Simulation summary

TlMgGaF₆ (space group Imma)
functional: HSE06
theoretical band gap: 6.70 eV

Ga₅AgS₈ (space group F4̄3m)
functional: LDA
theoretical band gap: 0.00 eV